DFT results

Compound; Symmetry; Case; Theory; Remark; Result
orthorhombic V₂Mn₃Ga₃; Immm, No. 71; -; r2SCAN; -; "nearest neighbours (V–Mn) 2.57 Å; nearest neighbours (Mn–Ga) 2.63 Å; nearest neighbours (V–Ga) 2.63 Å"
orthorhombic CdZnO₂; Pna2₁, No. 33; -; r2SCAN; -; mean electronic permittivity 5.83
film of 1:2 ordered perovskite Ba₃MgNb₂O₉(112̄0) on pyrochlore Ca₂Ta₂O₇(110); -; -; r2SCAN+rVV10; -; "work of separation 1.42 J/m²; shortest distance across 1.89 Å; interface dipole -0.699 eV"
tetragonal ScCo₂Ga₂; I4/mmm, No. 139; -; r2SCAN; -; volume 14.8 Å³/atom
orthorhombic PdPt₆Ag; Amm2, No. 38; -; r2SCAN; -; mean interband ε2 from 800 to 2500 nm 55
rhombohedral Al₂O₃(011̄2)/rhombohedral AlF₃(011̄2); -; -; r2SCAN+rVV10 with HSE06 band edges; -; "valence offset (film less substrate) 2.19 eV; conduction offset (film less substrate) -0.36 eV"
monoclinic LuBr₂Cl; C2/m, No. 12; -; r2SCAN+rVV10; -; "electron mass (at 12° from a) 0.93 m_e; electron mass (along b) 1.2 m_e; electron mass (at 12° from the normal to the ab plane) 1.7 m_e"
K3Ag2CrF9; P-3m1; -; r2SCAN+U; -; "magnetisation 0.20 T; spin polarisation at Fermi level -100 %"
Ca2YPaO6; R3; -; r2SCAN shifted to the HSE06 gap; -; "refractive index at 589 nm (across c) 1.92; refractive index at 589 nm (along c) 1.90"
PtSe4; P21/c; at 300 K; r2SCAN+rVV10; "metallic, and in good metals electrons carry most of the heat; the lattice part leaves out scattering by electrons, so may be too high"; "lattice thermal conductivity 5.4 W/(m K); isotopically pure lattice thermal conductivity 5.6 W/(m K); lattice thermal conductivity in 100 nm grains 3.3 W/(m K); lattice thermal diffusivity 3.1 mm²/s; isochoric heat capacity 1.73 MJ/(m³ K); heat capacity weighted anharmonic linewidth percent of frequency 0.80"
orthorhombic BaPb₃Te₄; Cmmm, No. 65; -; r2SCAN+rVV10; -; mean electron mass 0.18 m_e
film of hexagonal Ti(0001) on hexagonal NbN(101̄1); -; -; r2SCAN+rVV10; -; "work of separation 4.17 J/m²; shortest distance across 2.20 Å; contact potential 1.05 eV"